DFT results

| Compound | Symmetry | Case | Functional | Result |
|---|---|---|---|---|
| Mg₅PtAu₄ | P4/mmm, #123 | - | DFT (r2SCAN) | energy above the convex hull 6 meV atom⁻¹; energy of cohesion 3.46 eV/atom; total density of states (TDOS) at EF 0.27 per eV per atom; γ_band 6.4 mJ/(mol K²); crystal density 10.74 g/cm3; ΔEf with SOC -0.664 eV/atom |
| Ba₅VN₅ | C2/m, #12 | - | r2SCAN+rVV10 | energy above the convex hull 22 meV atom⁻¹; energy of cohesion 4.67 eV/atom; total density of states (TDOS) at EF 0.10 per eV per atom; γ_band 2.5 mJ/(mol K²); crystal density 4.90 g/cm3 |
| Mg₆ZnIn | P6̄m2, #187 | - | DFT (r2SCAN) | energy above the convex hull 25 meV atom⁻¹; energy of cohesion 1.83 eV/atom; total density of states (TDOS) at EF 0.33 per eV per atom; γ_band 6.32 mJ/(mol K²); crystal density 3.23 g/cm3 |
| LaMgZn₂Si₂ | P3̄m1, #164 | - | DFT (r2SCAN) | energy above the convex hull 67 meV atom⁻¹; energy of cohesion 3.39 eV/atom; total density of states (TDOS) at EF 0.30 per eV per atom; γ_band 4.26 mJ/(mol K²); crystal density 5.07 g/cm3 |
| V2HfWS8 | Pmm2 | - | PBEsol+DMFT | γ 38.78 mJ/(mol K²) |
| Na₄SnS₄ | P4̄2₁c, #114 | - | DFT (r2SCAN) | constant-volume heat capacity at 50 K 62.1 J/(mol K); constant-volume heat capacity at 100 K 136.8 J/(mol K); constant-volume heat capacity at 200 K 192.6 J/(mol K); constant-volume heat capacity at 298 K 208.8 J/(mol K); constant-volume heat capacity at 600 K 220.5 J/(mol K); constant-volume heat capacity at 1000 K 223.2 J/(mol K) |
| Ba₃Te₂O₉ | P6₃/mmc, #194 | element: O | r2SCAN+rVV10, harmonic | upper edge divided by lower edge of the lowest-frequency gap in the r2SCAN phonon spectrum (set to 1 without a gap) 1.04; phonon zero-point energy computed with the r2SCAN functional 60.7 meV atom⁻¹; vibrational contribution to the entropy at 298 K using the r²SCAN functional 332 J/(mol K); centroid of the O-projected phonon DOS calculated with r2SCAN 419 cm-1; O-sublattice mean force constant at the r2SCAN level 204 N/m; 1D u_rms(O) at 0 K (r2SCAN) 0.0592 Å |
| AgAs₂Se₂Br₂ | C2/m, #12 | - | r2SCAN+rVV10 | energy above the convex hull 70 meV atom⁻¹; energy of cohesion 2.74 eV/atom; total density of states (TDOS) at EF 0.13 per eV per atom; γ_band 2.24 mJ/(mol K²); crystal density 5.57 g/cm3 |
| Ta₃Ni | Pm3̄n, #223 | - | PBEsol+DMFT | γ 8.052 mJ/(mol K²) |
| ZrNiAuAl | P-3m1 | - | DFT (r2SCAN) | energy above the convex hull 33 meV atom⁻¹; energy of cohesion 4.98 eV/atom; total density of states (TDOS) at EF 0.47 per eV per atom; γ_band 4.44 mJ/(mol K²); crystal density 9.40 g/cm3; ΔEf with SOC -0.660 eV/atom |
| Y₄CoAg | F4̄3m, #216 | - | DFT (r2SCAN) | energy above the convex hull 21 meV atom⁻¹; energy of cohesion 4.14 eV/atom; total density of states (TDOS) at EF 1.04 per eV per atom; γ_band 14.70 mJ/(mol K²); crystal density 5.86 g/cm3 |
| La3Al5S12 | Ia-3d | - | DFT (r2SCAN) | constant-volume heat capacity at 50 K 86 J/(mol K); constant-volume heat capacity at 100 K 230 J/(mol K); constant-volume heat capacity at 200 K 384 J/(mol K); constant-volume heat capacity at 298 K 440 J/(mol K); constant-volume heat capacity at 600 K 482 J/(mol K); constant-volume heat capacity at 1000 K 492 J/(mol K) |